First-principles data

Q: What does PET-OMat-S (machine-learned potential) give for baddeleyite-type TiO2 (space group P21/c) (-0.5% biaxial strain in the (010) plane)?
A: The strain energy is 0.361 meV/atom and the avg. in-plane stress (+ = tension) is -1.218 GPa.

Task: estimate the PET-OMat-S+D3(BJ) (machine-learned potential) result for rutile GeO2 (space group P42/mnm) (-1.5% biaxial strain in the (001) plane).
Answer: strain energy 4.862 meV/atom and avg. in-plane stress (+ = tension) -5.582 GPa

Q: What does PBEsol give for wurtzite boron phosphide ((0001) plane strained biaxially by +2%)?
A: The strain energy is 12.94 meV/atom and the avg. in-plane stress (+ = tension) is 8.683 GPa.

Task: estimate the PET-MAD-S 1.6 (machine-learned potential) result for stishovite (SiO2) (space group P42/mnm) (-1% uniaxial strain along [110]).
Answer: strain energy 1.385 meV/atom and tension-positive uniaxial stress -5.840 GPa